{"formula": "ordered Mg0.5Cd0.25Zn0.25Se", "sg": "P-4m2", "xc": "DFT (PBEsol)", "conduction-band effective mass [m0]": 0.13}
{"formula": "LiCuP2O6", "sg": "C2/c", "xc": "DFT (r2SCAN)", "conduction-band effective mass [m0]": 0.71}
{"formula": "BaSeO3", "sg": "P21/m", "xc": "DFT (r2SCAN)", "conduction-band effective mass [m0]": 1.49}
{"formula": "K3Sr(CO3)(PO4)", "sg": "P21/m", "xc": "DFT (r2SCAN)", "conduction-band effective mass [m0]": 0.64}